Computed values

CrNi3B4 (Pmm2) was studied in DFT-r2SCAN, where its total spin moment equals 0.00 μB/formula unit.
Within r2SCAN+rVV10, CsCuZrSe3 (Cmcm) is found to have a total spin moment of 0.00 μB/formula unit.
La2NiSnO6 (P4/mmm) was studied in DFT-r2SCAN (remark: another spin order may be lower), where its total spin moment equals 2.0 μB/formula unit.
Within DFT-HSE06, Cs2KCr3Te6 (C2/m) (remark: another spin order may be lower) is found to have a total spin moment of 9.0 μB/formula unit.
Within DFT-r2SCAN, InTaO2 (R-3) (remark: the magnetic order is undecided) is found to have a total spin moment of 0.33 μB/formula unit.
Within DFT-r2SCAN, CsSbCl6 (R-3m) is found to have a total spin moment of 0.00 μB/formula unit.
Within r2SCAN+rVV10, CuGeI3 (P-3m1) is found to have a total spin moment of 0.00 μB/formula unit.
SrCu2(TeO3)2Cl2 (P21) was studied in r2SCAN+U, where its total spin moment equals 0.00 μB/formula unit.
Within DFT-HSE06, ZrTa2O6 (Pbcn) is found to have a total spin moment of 0.00 μB/formula unit.
PbBi2S4 (R-3m) was studied in DFT-r2SCAN, where its total spin moment equals 0.00 μB/formula unit.
V3GeN (Cmcm) was studied in DFT-r2SCAN, where its total spin moment equals 0.00 μB/formula unit.
Within r2SCAN+rVV10, NaTi2N3 (Cmc21) is found to have a total spin moment of 0.00 μB/formula unit.
Within DFT-r2SCAN, Sr3Ir2O9 (R-3) is found to have a total spin moment of 0.00 μB/formula unit.
Within r2SCAN+rVV10, La3Pd4Ge4 (Immm) is found to have a total spin moment of 0.00 μB/formula unit.
Within DFT-PBEsol, Mn2Co3Si (Cmmm) is found to have a total spin moment of 9.00 μB/formula unit.
Within DFT-r2SCAN, Pt6Ga2Al7 (R-3) is found to have a total spin moment of 0.00 μB/formula unit.